DFT results

Q: What does rev-vdW-DF2 give for Cd2P2Se6 (R-3)?
A: The volume of the unit cell (hexagonal axes) is 741.9 Å³ and the number of atoms in the cell is 30.

Task: estimate the DFT-PBEsol result for Sn₆C₅ (#12).
Answer: unit cell volume (22 atoms) 329.2 Å³

Q: What does PBEsol+D3(BJ) give for Cs₂Pb₂Br₃Cl₃ (#166)?
A: The volume of the conventional unit cell (hexagonal axes, 30 atoms) is 1093 Å³.

Q: What does PBE+D3(BJ) give for TaPtS₄ (#10)?
A: The conventional cell volume (6 atoms) is 114.6 Å³.

Task: estimate the DFT-r2SCAN result for La₄Zn₄Al₃In (#6).
Answer: cell volume V 284.1 Å³ and number of atoms in the cell 12

Q: What does r2SCAN+SOC give for Li₂Ga (#63)?
A: The volume of the unit cell (Z = 4) is 182.9 Å³.

Q: What does DFT-HSE06 give for RuIr₂Si₂ (#164)?
A: The conventional cell volume is 69.07 Å³ and the number of formula units Z is 1.

Task: estimate the DFT-PBE result for ZrMoN₂ (#164).
Answer: conventional cell volume 44.65 Å³ and number of atoms in the cell 4

Q: What does DFT-PBE give for InGaMgO₄ (#160)?
A: The volume of the unit cell (hexagonal axes) is 253.3 Å³ and the number of atoms in the cell is 21.

Task: estimate the DFT-r2SCAN result for CsCl-type IrAl.
Answer: volume of the conventional unit cell (Z = 1) 26.84 Å³ and volume per atom 13.42 Å³

Q: What does r2SCAN+rVV10 give for wakefieldite (YVO₄)?
A: The unit cell volume is 316.6 Å³ and the number of atoms in the cell is 24.

Q: What does r2SCAN0 give for NaCaP (#189)?
A: The cell volume V is 202.9 Å³, the number of formula units Z is 3 and the volume per atom is 22.54 Å³.

Task: estimate the r2SCAN+rVV10 result for In₈SbAs₇ (#216).
Answer: conventional cell volume 1851 Å³, number of formula units Z 4 and volume per atom 28.92 Å³

Q: What does DFT-PBEsol give for YInGa₂N₄ (#160)?
A: The conventional cell volume (hexagonal axes) is 274.7 Å³ and the number of atoms in the cell is 24.

Task: estimate the DFT-r2SCAN result for rock-salt GeSe (#225).
Answer: unit-cell volume (8 atoms) 177.5 Å³

Q: What does DFT-PBEsol give for Fe₂PdPtNi₄B₄ (#38)?
A: The volume of the unit cell is 226.6 Å³ and the number of formula units Z is 2.

Q: What does SCAN give for L10 FePt (P4/mmm)?
A: The conventional cell volume is 26.92 Å³ and the number of formula units Z is 1.

Task: estimate the PET-MAD-S 1.6 (machine-learned potential) result for BaSc₄Al₅ (#123).
Answer: unit cell volume 216.4 Å³, number of formula units Z 1 and volume per atom 21.64 Å³

Q: What does PBEsol+U give for Ag₂TiF₆ (#162)?
A: The cell volume is 128.9 Å³, the number of formula units Z is 1 and the volume per atom is 14.32 Å³.

Task: estimate the DFT-PBEsol result for Be₂Zn₆S₆TeSe (#6).
Answer: unit cell volume 310.1 Å³ and number of formula units Z 1

Q: What does MACE-MPA-0 (machine-learned potential) give for BaSr₂Ge₃O₉ (#123)?
A: The conventional cell volume (15 atoms) is 177.4 Å³.

Q: What does DFT-r2SCAN give for Ba₂V₃O₉ (#4)?
A: The unit cell volume (28 atoms) is 417.4 Å³.

Task: estimate the r2SCAN+rVV10 result for ZnAl2SnO6 (P21).
Answer: cell volume V (Z = 4) 409.6 Å³ and volume per atom 10.24 Å³

Task: estimate the DFT-HSE06 result for Lu₃O₄I (#123).
Answer: cell volume 138.2 Å³ and number of atoms in the cell 8

Task: estimate the DFT-r2SCAN result for HfMo₃O₆ (#12).
Answer: unit cell volume 1022 Å³ and number of formula units Z 8

Task: estimate the HSE12s result for Y₂CoPt₃Si₄ (#115) (remark: doubtful).
Answer: unit-cell volume 168.0 Å³ and number of atoms in the cell 10

Task: estimate the DFT-r2SCAN result for enargite-type Cu₃PS₄.
Answer: unit cell volume (Z = 2) 273.9 Å³ and volume per atom 17.12 Å³

Task: estimate the optB88-vdW result for Cd₂AsBr (#156).
Answer: unit cell volume (Z = 1) 130.5 Å³

Q: What does DFT-r2SCAN give for SrNi₄Cu (#187)?
A: The volume of the conventional unit cell (6 atoms) is 86.04 Å³.

Task: estimate the DFT-PBEsol result for BaPdCl₄ (#60).
Answer: unit-cell volume (24 atoms) 631.9 Å³ and volume per atom 26.33 Å³

Task: estimate the PET-MAD-S 1.6 (machine-learned potential) result for Ca4ZnPb2 (R-3m).
Answer: volume of the unit cell (hexagonal axes) 654.6 Å³ and number of atoms in the cell 21

Q: What does DFT-HSE06 give for In2Al5As4Sb3 (R3m)?
A: The cell volume (hexagonal axes) is 1138 Å³ and the number of formula units Z is 3.